Simulation summary

With PET-OMAD-S (machine-learned potential), we obtain for Ga₂B₄N₃P₃ [C222] a cell volume V (24 atoms) of 249.0 Å³ and a volume per atom of 10.38 Å³.

Calculations on RhAgIr6 [P4/mmm] with HSE06 yield a cell volume V of 114.0 Å³ and a number of atoms in the cell of 8.

With r2SCAN+U, we obtain for AgVTeO6 [Cc] a cell volume V of 1012 Å³ and a number of atoms in the cell of 72.

Calculations on Sc₂Ni₁₅Cu₂ [R3̄m] with r²SCAN yield a cell volume V (hexagonal axes, Z = 3) of 676.0 Å³.

Calculations on TaVSb2O10 [Cm] with PET-MAD-S 1.6 (machine-learned potential) yield a cell volume V (Z = 2) of 368.6 Å³ and a volume per atom of 13.16 Å³.

Calculations on Ru₂Pt [C2/m] with SevenNet-l3i5 (machine-learned potential) yield a cell volume V (12 atoms) of 173.5 Å³.

Calculations on monoclinic indium niobate with HSE06 yield a cell volume V of 144.1 Å³ and a number of formula units Z of 2.

With r2SCAN+rVV10, we obtain for chalcopyrite CuGaSe2 [I-42d] a cell volume V (16 atoms) of 344.3 Å³.